DFT results

| formula | space group | method | result |
|---|---|---|---|
| TeO2 | I41/a, No. 88 | DFT-PBEsol | net magnetic moment 0.00 μB/formula unit |
| chalcopyrite Ga2SbAs | - | DFT-r2SCAN | total magnetic moment 0.00 μB per formula unit |
| Cu6TaNbTe8 | P-4m2, No. 115 | r2SCAN+rVV10 | net magnetic moment 0.00 μB per formula unit |
| KHg2-type SrAl2 | - | DFT-PBE | total magnetic moment 0.00 μB/formula unit |
| Ca2Mn3O8 | C2/m, No. 12 | revPBE | total magnetic moment 9.00 μB/formula unit |
| Bi2NiSiS6 | P21/c, No. 14 | r2SCAN+rVV10 | magnetic moment 0.00 μB/formula unit |
| 3R-CuInO2 | - | r2SCAN+rVV10 | net magnetic moment 0.00 μB/formula unit |
| Ni2ZnAs2 | P-1, No. 2 | r2SCAN+rVV10 | total spin moment per formula unit 0.00 μB |